We ran r²SCAN on Sc3GaO6 in R-3 and found that its E_hull is 11 meV/atom, its crystal binding energy relative to isolated atoms is 6.60 eV/atom and its volumetric mass density is 4.39 g cm⁻³.